Simulation summary

C2IrMn2 [Cmcm]
functional: GGA-PBE
net moment: 0.00 μB/formula unit

Er4Cu(C2O4)2(HPO3)4(OH)·7H2O [P1]
functional: r²SCANh
remark: 4f moments left out
net moment: 0.00 μB/formula unit

MnCrP8 [C2]
functional: AM05
remark: another spin order may be lower
net moment: 1.23 μB/formula unit

Li4Fe4CoAs5 [P4/n]
functional: r²SCAN
remark: the magnetic order is undecided
net moment: 0.00 μB/formula unit

AlAu2Ti [Fm-3m]
functional: GGA-PBEsol
net moment: 0.00 μB/formula unit

EuPd3P [P4/nmm]
functional: PBE+U
remark: another spin order may be lower
net moment: 6.95 μB/formula unit

KNaSO4 [P-3m1]
functional: HSE
net moment: 0.00 μB/formula unit

quadruple perovskite BiCu3Mn4O12
functional: r²SCAN
net moment: 10.0 μB/formula unit

V3TcB4 [Pmm2]
functional: r²SCAN
net moment: 0.00 μB/formula unit

CaCl4Cu [I4/mcm]
functional: GGA-PBEsol
remark: another spin order may be lower
net moment: 0.85 μB/formula unit

STeZn2 [P41212]
functional: r²SCAN+rVV10
net moment: 0.00 μB/formula unit

Ca3RhGa3 [Imm2]
functional: r²SCAN
net moment: 0.00 μB/formula unit

Ca2O6TaY [P21/c]
functional: HSE
net moment: 0.00 μB/formula unit

siderite (CFeO3) [R-3c]
functional: LDA
remark: not the ground state
net moment: 0.00 μB/formula unit

CuGeK3Si3 [Pmn21]
functional: r²SCAN
net moment: 0.00 μB/formula unit

Ca2AlPN4 [Pmmn]
functional: HSE
net moment: 0.00 μB/formula unit

As3Fe2Ti4 [Amm2]
functional: r²SCAN
net moment: 0.00 μB/formula unit

AlF6FeTl [C2]
functional: r²SCAN+U
net moment: 4.00 μB/formula unit

TiReF8 [Cmmm]
functional: HSE
net moment: 0.00 μB/formula unit

La2O6ScTi [I4/m]
functional: r²SCAN
remark: another spin order may be lower
net moment: 0.97 μB/formula unit

BeCaN3V [P21/c]
functional: r²SCAN
net moment: 0.00 μB/formula unit

AuCs4I3 [Pm-3m]
functional: r²SCAN+rVV10
net moment: 0.00 μB/formula unit

BaSn12Te13 [R-3]
functional: r²SCAN+rVV10
net moment: 0.00 μB/formula unit

MnP2Rb2S6 [P21/c]
functional: LDA
remark: other calculations of this phase find no net moment
net moment: 5.00 μB/formula unit

BaNi3O8Ru [R-3m]
functional: HSE
remark: another spin order may be lower
net moment: 6.00 μB/formula unit

Ca3Ga4 [Immm]
functional: r²SCAN
net moment: 0.00 μB/formula unit

Eu2H8Th [Immm]
functional: r²SCAN
net moment: 0.00 μB/formula unit

H6MgSi [R-3]
functional: GGA-PBEsol
net moment: 0.00 μB/formula unit

Ac12Ir5Mg8 [F-43m]
functional: GGA-PBEsol
net moment: 0.00 μB/formula unit

FeNi2Pt [P2/m]
functional: LAK
remark: another spin order may be lower
net moment: 5.19 μB/formula unit

GeNbSc [I4/mmm]
functional: GGA-PBEsol
net moment: 0.00 μB/formula unit

Al2Fe3 [R-3m]
functional: r²SCAN
net moment: 5.3 μB/formula unit